Calculated properties

[r2SCAN + spin-orbit coupling] Ca₃Sr₃As₄P₂ [P6̄2m] (remark: The undoped crystal's own electrons and holes change the coefficient by 10 μV/K or more up to 10¹⁹ per cm³ at 600 K and up to 10²⁰ at 900 K, and the second set's often at heavier doping and lower temperature too. Those values, of which some even have their sign reversed, hang on the gap, and on giving electrons and holes the same relaxation time. r2SCAN usually makes a gap too narrow. HSE06 gives these bands a gap of 0.65 eV): Seebeck coefficient S of the undoped material at 300 K = -309 μV/K, Seebeck coefficient S of the undoped material at 600 K = -211 μV/K, Seebeck coefficient S of the undoped material at 900 K = -179 μV/K
[r2SCAN+rVV10] niobium(110)/calcium fluoride (110) (fluorite structure) interface (remark: this method failed a lab check: a work of adhesion's change between two substrates): ideal work of separation (W_sep) = 0.77 J m⁻², work of adhesion (limited to the metal's work of cohesion) = 0.77 J m⁻², contact angle θ = 134 degrees
[r2SCAN meta-GGA] cubic diamond (carbon), Be_C-V_C associate: (+/0) defect level above the top of the valence band = -0.27 eV, (0/-) defect level above the top of the valence band = 1.60 eV, (-/2-) defect level above the top of the valence band = 2.32 eV
[r2SCAN meta-GGA] vanadium dioxide (VO₂) [P4₂nm]: calculated density = 4.71 g cm⁻³, decomposition energy (negative if stable) = 9 meV atom⁻¹, cohesive energy per atom = 6.08 eV/atom, density of states at the Fermi level = 0.31 per eV per atom; vs experiment: VO2 (monoclinic, P21/c): cohesive energy = 5.9241 eV per atom (0 K); VO2 (monoclinic, P21/c): density = 4.65 g/cm³ (X-ray density)